DFT results

Compound, Space group, Method, Result
Zr5TaSb2, I4/mcm, DFT-r2SCAN, orbital-resolved DOS at EF for Zr 4d (eV⁻¹ per Zr atom) 1.12; orbital-resolved DOS at EF for Ta 5d (eV⁻¹ per Ta atom) 0.57; orbital-resolved DOS at EF for Sb 5s (eV⁻¹ per Sb atom) 0.012; orbital-resolved DOS at EF for Sb 5p (eV⁻¹ per Sb atom) 0.14
Ca2ErRuO6, P21/c, DFT-r2SCAN, abs(CQ) for Ru 13.7 MHz; highest NQR transition frequency for Ru 3.76 MHz